Simulation summary

crystal & space group & system & method & remark & result & lab value \\
\hline
Pt$_2$Ta & Pnma, #62 & - & r2SCAN+D3(BJ) & - & formation energy from the elements -0.77 eV atom⁻¹ & - \\
CuAlSe$_2$(110) [I$\bar{4}$2d]/ZnGeP$_2$(110) [I$\bar{4}$2d] junction & - & - & HSE06 & not checked against measurements & valence band offset of CuAlSe$_2$ with respect to ZnGeP$_2$ -0.23 eV; conduction band offset of CuAlSe$_2$ with respect to ZnGeP$_2$ 0.21 eV & - \\
CaHfO$_8$V$_2$ & I$\bar{4}$m2, #119 & - & r²SCAN & signs depend on the cell's orientation & optical-phonon contribution to the Pockels tensor element r$_{13}$ 3.45 pm/V; optical-phonon contribution to the Pockels tensor element r$_{51}$ 2.27 pm/V & - \\
karrooite (MgTi2O5) & Cmcm & Cl on O's site, site 8f at 0 0.05 0.11 & HSE06 & further charges may be stable & (+1/0) donor level above the valence band 4.03 eV; (+1/0) donor level below the conduction band 0.45 eV & - \\
TlIO3 & R3m & - & r²SCAN & - & calculated lowest direct bandgap including spin-orbit interaction 2.86 eV & - \\
FeSiO3 & Pbca & - & r2SCAN+U & - & hull distance 0.0 meV/atom; theoretical density 3.97 g/cc & density = 3.9 g/cm³ (ferrosilite (orthorhombic)) \\
BaZnSnS4 & Fdd2 & Zn vacancy, site 16b at 0.07 0.13 0.21 & r2SCAN+rVV10 with HSE06 band edges & further charges may be stable & number of unpaired spins in charge state +2 0.00; number of unpaired spins in charge state 0 0.00; number of unpaired spins in charge state -1 1; number of unpaired spins in charge state -2 0.00 & - \\
Br$_2$I$_2$OW & C2/m, #12 & - & r2SCAN+rVV10 & - & C11 33.5 GPa; C12 7.5 GPa; C13 2.8 GPa; C22 254 GPa; C23 8.2 GPa; C33 40.5 GPa & - \\